Simulation summary

Q: What does SevenNet-0 (machine-learned potential) give for Ta2NbVN4 in P-6m2, #187?
A: The conventional cell volume (8 atoms) is 85.17 Å³.

Q: What does DFT-LDA give for Ag2SiTeO6 in R3, #146?
A: The conventional cell volume (hexagonal axes, Z = 3) is 354.5 Å³.

Task: estimate the DFT (PBEsol) result for RbMg4As3 in P4/mmm, #123.
Answer: unit cell volume 205.5 Å³ and number of atoms in the cell 8

Task: estimate the LAK result for B2 MnRh.
Answer: unit cell volume 29.43 Å³ and number of atoms in the cell 2